crystal & space group & case & method & result \\
\hline
C15 NbCo2 & Fd-3m & +1% biaxial strain in the (001) plane & r²SCAN & lowest optical phonon frequency at Γ (imaginary shown as negative) -78.64 cm⁻¹ \\
ScW$_{5}$ & Cmmm, No. 65 & - & r²SCAN & lowest optical phonon frequency at Γ (imaginary shown as negative) 143.8 cm⁻¹ \\
GaAl$_{4}$P$_{2}$As$_{3}$ & Imm2, No. 44 & - & GGA-PBEsol & lowest optical phonon frequency at Γ (imaginary shown as negative) 68.53 cm⁻¹; ⟨ε$_{∞}$⟩ 9.644; long-wavelength index of refraction (isotropic average) 3.106 \\
VN$_{2}$F$_{4}$ & P$\bar{1}$, No. 2 & - & vdW-DF2 & lowest optical phonon frequency at Γ (imaginary shown as negative) 37.73 cm⁻¹ \\
PbCdSn2Sb4 & I-4 & +0.8% biaxial strain in the (001) plane & GGA-PBEsol & lowest optical phonon frequency at Γ (imaginary shown as negative) 17.64 cm⁻¹ \\
A15 W & - & -1.2% biaxial strain parallel to (110) & HSE & lowest optical phonon frequency at Γ (imaginary shown as negative) 100.5 cm⁻¹ \\
NaLiAu$_{2}$Pb$_{2}$Te$_{4}$ & P2, No. 3 & -3% [100] uniaxial strain, lateral dimensions fixed & r²SCAN & lowest optical phonon frequency at Γ (imaginary shown as negative) 23.92 cm⁻¹ \\
RbNa$_{2}$H$_{3}$ & Immm, No. 71 & +1.5% [001] uniaxial strain & HSE & lowest optical phonon frequency at Γ (imaginary shown as negative) 72.20 cm⁻¹ \\
Pt$_{4}$S$_{5}$Se$_{3}$ & Pm, No. 6 & - & r²SCAN+D3(BJ) & lowest optical phonon frequency at Γ (imaginary shown as negative) 32.16 cm⁻¹ \\
BaSr$_{2}$Cd$_{2}$O$_{5}$ & C2/m, No. 12 & - & r²SCAN & lowest optical phonon frequency at Γ (imaginary shown as negative) -52.80 cm⁻¹; ⟨ε$_{∞}$⟩ 4.343; long-wavelength index of refraction (isotropic average) 2.084 \\
MgZn$_{2}$Ga$_{3}$ & Cmmm, No. 65 & - & HSE & lowest optical phonon frequency at Γ (imaginary shown as negative) 62.81 cm⁻¹ \\
Zr$_{2}$Ti$_{2}$CoIrSi$_{4}$ & C222, No. 21 & - & MACE-MPA-0 (machine-learned potential) & lowest optical phonon frequency at Γ (imaginary shown as negative) 80.66 cm⁻¹ \\